| crystal | symmetry | functional | formation energy [eV per atom] |
|---|---|---|---|
| orthorhombic CsAuF4 | Immm | r²SCAN | -1.97 |
| Hf2TaZn6 | P6/mmm | r²SCAN | -0.18 |